Al2CuCo3 [P4mm], neutral copper vacancy (V_Cu), 24-atom simulation cell by HISS => largest spin moment on one atom 1.957 μB
Mn2PbBr6 [C2/m], sheet, 2-layer by DFT-LDA => largest spin moment on one atom 4.737 μB
Ti2TaHfO8 [C2/m] by HSE06 hybrid DFT => largest spin moment on one atom 0.460 μB
NiBa4AsO8 [Cmmm], lattice parameters set to Ba4NiSbO8 values by HSE06 hybrid DFT => largest spin moment on one atom 1.178 μB
D019 Co3W [P63/mmc] by DFT-LDA (remark: doubtful: the smearing may have much effect on the result) => largest spin moment on one atom 0.000 μB
Mo2Br7Cl [Cm] by TASK => largest spin moment on one atom 0.977 μB
Fe2NaK3O8 [P-3m1] by HLE17 => largest spin moment on one atom 1.383 μB
CoRh2W [Ama2], (010) facet, 9.2 Å slab by r2SCAN meta-GGA (remark: doubtful) => largest spin moment on one atom 1.417 μB
CoYF6 [R-3] by PBEsol+SOC => largest spin moment on one atom 3.114 μB, largest orbital moment on one atom, in size 0.272 μB
AgTiF6 [P-1], (001) in-plane biaxial strain of +0.5% by HISS => largest spin moment on one atom 0.766 μB, energy relative to the unstrained cell 0.056 meV/atom, mean in-plane stress, positive in tension 0.065 GPa
stibnite Sb2S3 [Pnma], substitutional molybdenum impurity at the antimony site (Mo_Sb) (5-fold site), 1 out of 16 by r2SCAN+rVV10 (remark: doubtful) => largest spin moment on one atom 1.981 μB
C10H24Cu2N4O8 [P-1], external pressure of 8 GPa by MVS (remark: not the ground state) => largest spin moment on one atom 0.002 μB